orthorhombic Nb2B3 (010) on tetragonal NaMgAs (001) by r2SCAN+rVV10 (remark: this method failed a lab check: work of separation) → separation work 0.73 J m-2